Simulation summary

With r²SCAN+rVV10, we obtain for strontium calcium selenide (SrCa3Se4) (space group P4/mmm, no. 123) (at a temperature of 600 K) a lattice thermal conductivity of 5.0 W/(m K), an isotopically pure lattice thermal conductivity of 5.1 W/(m K), a lattice thermal conductivity in 100 nm grains of 3.5 W/(m K), a lattice thermal diffusivity of 3.3 mm²/s, an isochoric heat capacity of 1.52 MJ/(m³ K) and a heat capacity weighted anharmonic linewidth percent of frequency of 2.5.
With DFT (r2SCAN), we obtain for Mg4HgCd3Zn4As8 (space group I41) (temperature: 300) a lattice thermal conductivity in its best direction at 300 K by the Boltzmann equation in r2SCAN of 0.51 W/(m K), a mean lattice thermal conductivity with one isotope of each element at 300 K by the Boltzmann equation in r2SCAN of 0.48 W/(m K), a share of the heat-carrying phonons' scattering that is by four-phonon collisions at 300 K by the Boltzmann equation in r2SCAN of 20.6 %, a free path beyond which half of the heat is carried at 300 K by the Boltzmann equation in r2SCAN of 26.2 nm, a lattice thermal conductivity along a at 300 K by the Boltzmann equation in r2SCAN of 0.51 W/(m K) and a lattice thermal conductivity along b at 300 K by the Boltzmann equation in r2SCAN of 0.51 W/(m K).
With r²SCAN+rVV10, we obtain for C10H11N3OS (space group P-1, no. 2) an energy above hull of 263 meV/atom, a cohesive energy of 4.79 eV/atom and a density of 1.46 g/cm³.
With r²SCAN+rVV10, we obtain for amorphous Sn0.71W0.16Zn0.13Ox (remark: a learned potential made the glass) a density of 6.57 g/cm³.
Calculations on Sc4Sb2O (space group I4/mmm, no. 139) with DFT (r2SCAN) yield a reflectance (450 nm) of 34 %, a reflectance (550 nm) of 29 %, a reflectance (633 nm) of 33 % and a reflectance (650 nm) of 35 %.
Calculations on strontium palladium silver antimonide (Sr2Pd3AgSb4) (space group P-4m2, no. 115) with DFT (r2SCAN) (remark: metallic, and in good metals electrons carry most of the heat) yield a bulk over shear modulus of 3.42, a longitudinal sound speed of 3.76 km/s, a transverse sound speed of 1.73 km/s, a mean sound speed of 1.94 km/s, a Debye temperature of 201 K and a minimum lattice thermal conductivity of 0.48 W/(m K).
With hybrid DFT (HSE06), we obtain for Sr2YAlCr2O7 (space group Ima2, no. 46) a calculated band gap of 3.1 eV.
With r²SCAN shifted to the HSE06 gap, we obtain for rubidium barium platinum oxide (RbBa2PtO4) (space group I4/mmm, no. 139) a calculated onset above band gap of 0.11 eV, an onset of direct absorption at 10 per μm of 1.84 eV, a direct absorption at 589 nm of 2.7 per μm and an efficiency of an ideal solar cell 0.5 μm thick by direct absorption of 20.8 %.
With DFT (r2SCAN), we obtain for magnesium gallium aluminum oxide (MgGaAlO4) (space group P4_122, no. 91) an electron Frohlich coupling of 1.42, an electron polaron binding of 132 meV, an electron polaron mass of 0.47 m_e, a hole Frohlich coupling of 3.81, a hole polaron binding of 369 meV and a hole polaron mass of 8.0 m_e.
With hybrid DFT (HSE06), we obtain for rubidium strontium arsenide (RbSrAs) (space group P4/nmm, no. 129) a calculated band gap of 1.5 eV.
Calculations on a vacant O site (Va_O) in CoBO3 (space group R-3c, no. 167) with r²SCAN with HSE06 band edges yield a zero phonon line (hole capture at charge 0) of 2.35 eV, a relaxation energy (hole capture at charge 0) of 0.67 eV, a mean phonon energy (hole capture at charge 0) of 34 meV, a lower bound on the Huang Rhys factor (hole capture at charge 0) of 19.6, a classical barrier to nonradiative capture (hole capture at charge 0) of 1.06 eV and an emission peak if radiative (hole capture at charge 0) of 1.69 eV.
Calculations on Ag2Mn2GeS6 (space group C2/m) with DFT (r2SCAN) yield an elastic constant (C46) of -1.2 GPa.
Calculations on intermetallic MgTaRu2 (space group P4/mmm, no. 123) with PBEsol+SOC (remark: without LO-TO splitting) yield a highest zone-center phonon frequency of 329 cm-1.
With DFT (r2SCAN), we obtain for half-Heusler ScPtSb (space group F-43m) a nearest neighbours (Pt–Sb) of 2.75 Å and a nearest neighbours (Sc–Pt) of 2.75 Å.
Calculations on Cs2Th(BO3)2 (space group R-3m, no. 166) with DFT (r2SCAN) yield an electrons per atom (filled shells, B 2p) of 1.0, a band centre from the valence band top (filled shells, B 2p) of -4.01 eV, an electrons per atom (filled shells, O 2p) of 4.9 and a band centre from the valence band top (filled shells, O 2p) of -2.43 eV.
Calculations on Ca4NBr5 (space group C2/m, no. 12) with r²SCAN+rVV10 yield a volume of 26 Å³/atom.
With hybrid DFT (HSE06), we obtain for the (11-20) facet of rubidium selenide (Rb2Se2) (space group P-62m, no. 189) (top layer Rb, then 2 Rb and 6 Se, from the bulk band edges) a surface electron affinity of 1.3 eV.
Calculations on hafnium titanium nitride (Hf4TiN5) (space group I4/m, no. 87) with DFT (r2SCAN) yield a resistivity times mean free path along worst axis of 10.5 ×10⁻¹⁶ Ω m² and a spin polarisation of current of -21 %.
With r²SCAN+rVV10 with HSE06 band edges, we obtain for CaCN2 (01-12) covered by Ru (0001) (remark: this method failed a lab check: a barrier's change between two metals on one substrate) an electron barrier of 2.28 eV and a hole barrier of 2.57 eV.
With r²SCAN+U, we obtain for CsVF4 (space group P2/c) (at 300 K) a median free path (heat carriers) of 1.8 nm, a median speed (heat carriers) of 2.0 km/s and a median lifetime (heat carriers) of 0.79 ps.
Calculations on Rb2KNbOF5 (space group I4mm, no. 107) with DFT (r2SCAN) yield a magnetisation of 0.062 T.
With DFT-PBEsol, we obtain for ZnCd2C3N6 (space group C2/m, no. 12) a formation energy of 0.0 eV/atom.
Calculations on C5H5FBrN (space group P2_1/m, no. 11) with HSE06+D3 (remark: doubtful) yield a mean electron effective mass of 3.10 m_e.
Calculations on KCa2Nb3O10 (space group P21/m) with DFT (r2SCAN) yield a density of 4.20 g/cm³.